DFT results

According to r2SCAN, Ti4GaAsN2 [P-6m2] has a ΔE_hull of 69 meV per atom, a cohesive energy E_c of 5.61 eV per atom, a density of states at the Fermi energy of 0.44 per eV per atom, a Sommerfeld constant without mass enhancement of 8.32 mJ/(mol K²) and a theoretical density of 5.85 g/cm³. According to r2SCAN, Ti3Rh2Cu [P4/mmm] has a ΔE_hull of 51 meV per atom, a cohesive energy E_c of 5.36 eV per atom, a density of states at the Fermi energy of 0.76 per eV per atom, a Sommerfeld constant without mass enhancement of 10.74 mJ/(mol K²) and a theoretical density of 7.83 g/cm³. According to r2SCAN, La2Cu2P3 [C2/m] has a ΔE_hull of 19 meV per atom, a cohesive energy E_c of 4.78 eV per atom, a density of states at the Fermi energy of 0.03 per eV per atom, a Sommerfeld constant without mass enhancement of 0.49 mJ/(mol K²) and a theoretical density of 5.81 g/cm³. At the r2SCAN+rVV10 level, LaCeI4 [P2/m] shows a ΔE_hull of 66 meV per atom, a cohesive energy E_c of 3.94 eV per atom, a density of states at the Fermi energy of 0.66 per eV per atom, a Sommerfeld constant without mass enhancement of 9.36 mJ/(mol K²), a theoretical density of 5.47 g/cm³ and a ΔE_f with SOC of -1.522 eV per atom. According to r2SCAN, MgSc2Ta3N6 [C2/m] has a ΔE_hull of 112 meV per atom, a cohesive energy E_c of 6.78 eV per atom, a density of states at the Fermi energy of 0.26 per eV per atom, a Sommerfeld constant without mass enhancement of 7.4 mJ/(mol K²), a theoretical density of 9.60 g/cm³ and a ΔE_f with SOC of -1.582 eV per atom. At the r2SCAN+U level, MgZn2Fe3O8 [R-3m] shows a ΔE_hull of 26 meV per atom, a density of states at the Fermi energy of 0.43 per eV per atom, a Sommerfeld constant without mass enhancement of 14.1 mJ/(mol K²) and a theoretical density of 5.04 g/cm³. According to r2SCAN, La2AuAl7 [P-4m2] has a ΔE_hull of 38 meV per atom, a cohesive energy E_c of 4.16 eV per atom, a density of states at the Fermi energy of 0.24 per eV per atom, a Sommerfeld constant without mass enhancement of 5.7 mJ/(mol K²), a theoretical density of 5.26 g/cm³ and a ΔE_f with SOC of -0.527 eV per atom. According to r2SCAN, CoNi2Zn8 [Immm] has a ΔE_hull of 58 meV per atom, a cohesive energy E_c of 2.46 eV per atom, a density of states at the Fermi energy of 0.25 per eV per atom, a Sommerfeld constant without mass enhancement of 6.5 mJ/(mol K²) and a theoretical density of 8.18 g/cm³.